Simulation summary

According to PBE, CsAuF2 (space group R-3m, rhombohedral) has a unit cell volume (hexagonal axes) of 251.9 Å³, a number of formula units Z of 3 and a volume per atom of 20.99 Å³.
According to r²SCAN+rVV10, RbBeBr3 (space group C2/m) has a unit cell volume (20 atoms) of 589.2 Å³.
At the PET-OMat-S (machine-learned potential) level, CoPtNi3Cu2Al7 (space group Amm2, orthorhombic) shows a unit cell volume of 356.4 Å³ and a number of formula units Z of 2.
According to r²SCAN, Ag2GeTeO6 (space group R3) has a unit cell volume (hexagonal axes, 30 atoms) of 386.1 Å³.
According to GFN1-xTB (tight binding), In2Al2P3As (space group Pmm2, orthorhombic) has a unit cell volume (8 atoms) of 189.7 Å³.
At the B3LYP level, foordite (SnNb2O6) shows a unit cell volume of 484.9 Å³ and a number of atoms in the cell of 36.
At the PBEsol level, NdSb2O4I (space group P4/mmm, tetragonal) shows a unit cell volume of 138.5 Å³ and a number of formula units Z of 1.
At the MACE-MPA-0 (machine-learned potential) level, Sc2TiCu3 (space group Cmmm) shows a unit cell volume of 196.1 Å³, a number of atoms in the cell of 12 and a volume per atom of 16.34 Å³.
According to PBEsol, NiSeTe (space group P213, cubic) has a unit cell volume (12 atoms) of 224.0 Å³ and a volume per atom of 18.66 Å³.
At the SevenNet-0 (machine-learned potential) level, ThCr2Si2-type SrCo2P2 (space group I4/mmm, tetragonal) shows a unit cell volume of 167.1 Å³, a number of atoms in the cell of 10 and a volume per atom of 16.71 Å³.
According to r²SCAN, YNiAl4 (space group Cmcm, orthorhombic) has a unit cell volume of 409.2 Å³ and a number of formula units Z of 4.
According to r²SCAN, ZrPd (space group Cmcm) has a unit cell volume (8 atoms) of 152.2 Å³.
At the PET-MAD-S 1.6 (machine-learned potential) level, ScNbB2 (space group Pmn21, orthorhombic) shows a unit cell volume of 97.10 Å³ and a number of formula units Z of 2.
At the LAK level, SnSi3CGe3 (space group Pmm2, orthorhombic) shows a unit cell volume of 162.3 Å³ and a number of formula units Z of 1.
At the r²SCANh level, Cu15B16Se31(OH) (space group P1, triclinic) shows a unit cell volume (Z = 1) of 1073 Å³ and a volume per atom of 16.77 Å³.
At the PBE+U level, NaLi3Cr2O6 (space group P2/c) shows a unit cell volume (24 atoms) of 224.9 Å³.
At the MACE-MPA-0 (machine-learned potential) level, Mn2NiSi (space group I-4m2, tetragonal) shows a unit cell volume (8 atoms) of 90.24 Å³ and a volume per atom of 11.28 Å³.
At the r²SCAN level, Cs2RhPb4 (space group I4/mcm, tetragonal) shows a unit cell volume of 1212 Å³ and a number of formula units Z of 4.
At the MACE-MPA-0 (machine-learned potential) level, TaNbGe2 (space group R-3m) shows a unit cell volume (hexagonal axes) of 214.3 Å³, a number of formula units Z of 3 and a volume per atom of 17.86 Å³.
At the r²SCAN+rVV10 level, Tl3NbS4 (space group I-43m) shows a unit cell volume of 445.4 Å³, a number of atoms in the cell of 16 and a volume per atom of 27.84 Å³.
According to PET-OMAD-S (machine-learned potential), Hf2Mo3VC6 (space group P3m1) has a unit cell volume of 126.6 Å³ and a number of formula units Z of 1.
At the PBEsol level, rock-salt ScSe (space group Fm-3m, cubic) shows a unit cell volume (8 atoms) of 156.8 Å³.
According to r²SCAN, Ta4CoAl (space group P4/mcc, tetragonal) has a unit cell volume of 196.2 Å³ and a number of formula units Z of 2.
According to HSE06, K2SO4 (space group Pnma, orthorhombic) has a unit cell volume of 445.5 Å³, a number of atoms in the cell of 28 and a volume per atom of 15.91 Å³.